First-principles data

MgHg₃O₄ in P-1
functional: r2SCAN+rVV10
volume of the conventional unit cell: 1159 Å³
number of formula units Z: 10